Simulation summary

DFT (r2SCAN) gives PdPt₁₂Zn₃ [P4/mmm] an interband ε2 at 0.5 eV of 123, an interband ε2 at 0.75 eV of 96, an interband ε2 at 1 eV of 69, an interband ε2 at 1.25 eV of 42, an interband ε2 at 1.5 eV of 33 and an interband ε2 at 2 eV of 21.
DFT (r2SCAN) predicts that Nb₆VAl [Cmmm] has an interband ε2 at 0.5 eV of 119, an interband ε2 at 0.75 eV of 69, an interband ε2 at 1 eV of 57, an interband ε2 at 1.25 eV of 52, an interband ε2 at 1.5 eV of 41 and an interband ε2 at 2 eV of 26.
r2SCAN+rVV10 gives Co₂SeS₃ [P3̄m1] an interband ε2 at 3 eV of 13 and an interband ε2 at 5 eV of 6.2.
DFT (r2SCAN) predicts that YAg₆Al₆ [Immm] has an interband ε2 at 0.5 eV of 89, an interband ε2 at 0.75 eV of 79, an interband ε2 at 1 eV of 54, an interband ε2 at 1.25 eV of 39, an interband ε2 at 1.5 eV of 33 and an interband ε2 at 2 eV of 28.
DFT (r2SCAN) gives Sr₂AuAl [P2₁/m] an interband ε2 at 0.5 eV of 59, an interband ε2 at 0.75 eV of 34, an interband ε2 at 1 eV of 18, an interband ε2 at 1.25 eV of 15, an interband ε2 at 1.5 eV of 15 and an interband ε2 at 2 eV of 7.9.
DFT (r2SCAN) predicts that YNi4Sb2 [P42/mnm] has an interband ε2 at 0.5 eV of 76, an interband ε2 at 0.75 eV of 47, an interband ε2 at 1 eV of 28, an interband ε2 at 1.25 eV of 22, an interband ε2 at 1.5 eV of 18 and an interband ε2 at 2 eV of 15.
DFT (r2SCAN) gives TiNb₃Mo₄ [Pmmm] an interband ε2 at 0.5 eV of 106, an interband ε2 at 0.75 eV of 49, an interband ε2 at 1 eV of 37, an interband ε2 at 1.25 eV of 28, an interband ε2 at 1.5 eV of 22 and an interband ε2 at 2 eV of 20.
DFT (r2SCAN) gives MgRhIn₃ [Cmcm] an interband ε2 at 0.5 eV of 74, an interband ε2 at 0.75 eV of 60, an interband ε2 at 1 eV of 48, an interband ε2 at 1.25 eV of 37, an interband ε2 at 1.5 eV of 31 and an interband ε2 at 2 eV of 20.
DFT (r2SCAN) gives Pd₃SbTe [Pmc2₁] an interband ε2 at 3 eV of 6.9 and an interband ε2 at 5 eV of 5.8.
DFT (r2SCAN) gives Mg₃Ru₅P₄ [Pm] an interband ε2 at 0.5 eV of 38, an interband ε2 at 0.75 eV of 34, an interband ε2 at 1 eV of 32, an interband ε2 at 1.25 eV of 27, an interband ε2 at 1.5 eV of 22 and an interband ε2 at 2 eV of 20.
DFT (r2SCAN) gives Ca3RhGa3Ge2 [P-62m] an interband ε2 at 0.5 eV of 16, an interband ε2 at 0.75 eV of 9.1, an interband ε2 at 1 eV of 17, an interband ε2 at 1.25 eV of 24, an interband ε2 at 1.5 eV of 25 and an interband ε2 at 2 eV of 20.
DFT (r2SCAN) gives Sr₂RhAuC [P4/mmm] an interband ε2 at 3 eV of 7.1 and an interband ε2 at 5 eV of 3.7.
DFT (r2SCAN) predicts that Tl3WO7 [Cmcm] has an interband ε2 at 0.5 eV of 2.0, an interband ε2 at 0.75 eV of 3.4, an interband ε2 at 1 eV of 5.9, an interband ε2 at 1.25 eV of 6.1, an interband ε2 at 1.5 eV of 2.7 and an interband ε2 at 2 eV of 1.6.
DFT (r2SCAN) gives HfMn₂Ge₂ [I4/mmm] an interband ε2 at 0.5 eV of 48, an interband ε2 at 0.75 eV of 36, an interband ε2 at 1 eV of 25, an interband ε2 at 1.25 eV of 23, an interband ε2 at 1.5 eV of 21 and an interband ε2 at 2 eV of 18.
r2SCAN+rVV10 predicts that In₂TeCl [Pmmn] has an interband ε2 at 0.5 eV of 2.0, an interband ε2 at 0.75 eV of 1.5, an interband ε2 at 1 eV of 0.86, an interband ε2 at 1.25 eV of 1.9, an interband ε2 at 1.5 eV of 4.7 and an interband ε2 at 2 eV of 8.8.
DFT (r2SCAN) gives HoCuGe [P6₃mc] an interband ε2 at 3 eV of 9.1 and an interband ε2 at 5 eV of 11.